K4W2OCl10 [I4/mmm] by HSE06 => electronic permittivity 3.46, refractive index 1.86, birefringence 0.451, reflectance below the gap 0.091, electronic polarisability 47.0 Å³ per formula unit
CdB2O4 [I4/m], -2.4% uniaxial strain along [001] by HSE06 => computed smallest direct gap 5.170 eV, hole mass (harmonic mean over directions) 1.510 m_e, energy relative to the unstrained cell 8.065 meV/atom, uniaxial stress, positive in tension -9.680 GPa
LiTaO3 [Pnma], Ta 4f7/2 core level by HSE06 => binding energy from the valence band top 23.10 eV
SrNbO2N [Ima2] by HSE06+SOC => undoped conductivity over relaxation time (a, 900 K) 0.0067 ×10¹⁸ per Ω m s, undoped conductivity over relaxation time (b, 900 K) 0.0024 ×10¹⁸ per Ω m s, undoped conductivity over relaxation time (c, 900 K) 0.00011 ×10¹⁸ per Ω m s